Simulation summary

Hf2Ag [I4/mmm]
functional: PET-MAD-S 1.6 (machine-learned potential)
volume of the unit cell (6 atoms): 122.6 Å³